According to HSE06, IrRb2Cs2O4 (C2/m, No. 12) has a calculated minimum vertical gap between the valence and conduction bands of 2.21 eV. According to HSE06, InCrSe3 (P21/m) has a calculated minimum vertical gap between the valence and conduction bands of 1.56 eV. According to HSE06, V3O4F2 (Pc, No. 7) has a calculated minimum vertical gap between the valence and conduction bands of 1.80 eV. At the HSE06 level, CaAgNaF4 (Imma, No. 74) shows a calculated minimum vertical gap between the valence and conduction bands of 4.47 eV, a calculated E_gap with SO coupling of 4.35 eV and a calculated direct band gap with SOC of 4.35 eV. At the r²SCAN0 level, spinel Ti2LiO4 (Fd-3m, No. 227) shows a calculated minimum vertical gap between the valence and conduction bands of 2.49 eV. According to r2SCAN, Pt3Ba4O9 (P1, No. 1) has a calculated minimum vertical gap between the valence and conduction bands of 2.12 eV and a calculated E_gap with SO coupling of 1.93 eV. According to r2SCAN, TaAlCa2O6 (P4mm, No. 99) has a calculated minimum vertical gap between the valence and conduction bands of 3.70 eV and a calculated E_gap with SO coupling of 3.18 eV. At the HSE06 level, Ge3Se4 (P21/c) shows a calculated minimum vertical gap between the valence and conduction bands of 1.19 eV and a calculated E_gap with SO coupling of 0.93 eV. When AlCaLiF6 (P-31c) is measured, the optical gap is 10.7 eV (optical absorption edge). At the HSE06 level, AlCaLiF6 (P-31c, No. 163) shows a calculated minimum vertical gap between the valence and conduction bands of 10.26 eV. According to HSE06, PN2H (P212121, No. 19) has a calculated minimum vertical gap between the valence and conduction bands of 6.27 eV. At the r2SCAN level, MgGeB2O6 (R-3, No. 148) shows a calculated minimum vertical gap between the valence and conduction bands of 5.53 eV. At the HSE06 level, GaAg2BS4 (I-4, No. 82) shows a calculated minimum vertical gap between the valence and conduction bands of 2.95 eV and a calculated E_gap with SO coupling of 2.80 eV. At the HSE06 level, AlBeAg3Si4O12 (Cc, No. 9) shows a calculated minimum vertical gap between the valence and conduction bands of 3.50 eV, a calculated E_gap with SO coupling of 3.48 eV, a volumetric mass density of 3.04 g/cm³ and a formation energy with respect to competing phases of 62 meV atom⁻¹. According to HSE06, VTe2 (P-6m2, No. 187) has a calculated minimum vertical gap between the valence and conduction bands of 0.93 eV. According to HSE06, NpMg2AgO6 (R3, No. 146) has a calculated minimum vertical gap between the valence and conduction bands of 2.07 eV, a calculated E_gap with SO coupling of 1.70 eV and a calculated direct band gap with SOC of 1.77 eV. At the HSE06 level, FeSrNaF6 (P212121, No. 19) shows a calculated minimum vertical gap between the valence and conduction bands of 6.33 eV.